* KCo2N2 (I4/mcm, tetragonal): r2SCAN+rVV10 intraband plasma frequency for b-axis polarisation 2.73 eV, plasma frequency for light polarized along c 0.11 eV, intraband plasma frequency maximised over crystal directions 2.73 eV